Simulation summary

BNi2Rh4Zr2 (I4/mmm) by r²SCAN -> g(E_F) 0.55 per eV per atom
In2Sr5Zn (Pbam) by r²SCAN -> g(E_F) 0.23 per eV per atom
Mg3Ag2Zn3 (Pmmm) by r²SCAN -> g(E_F) 0.24 per eV per atom
Ga2IrLa2 (C2/m) by r²SCAN -> g(E_F) 0.80 per eV per atom
AsSeY (I4/mmm) by r²SCAN -> g(E_F) 0.12 per eV per atom
Ba4Br2PtSe (P2/m) by r²SCAN+rVV10 -> g(E_F) 0.39 per eV per atom
CoIr2Si (Cmcm) by r²SCAN -> g(E_F) 0.52 per eV per atom
CoFe2 (P21/m) by r²SCAN -> g(E_F) 0.36 per eV per atom
Mg2Sn4Sr (C2/c) by r²SCAN -> g(E_F) 0.39 per eV per atom
MgRhCuZn (F-43m) by r²SCAN -> g(E_F) 0.38 per eV per atom
AgAl2Ir2MnTi2 (P-4m2) by r²SCAN -> g(E_F) 0.28 per eV per atom
Ni3RhV (Cm) by r²SCAN -> g(E_F) 1.12 per eV per atom
YRuPd2B (P4/mmm) by r²SCAN -> g(E_F) 0.13 per eV per atom
MoPt12Rh3 (P4/mmm) by r²SCAN -> g(E_F) 1.37 per eV per atom
Ga2V2Zr (I4/mmm) by r²SCAN -> g(E_F) 0.48 per eV per atom
IrSb2 (Pnnm) by r²SCAN -> g(E_F) 0.31 per eV per atom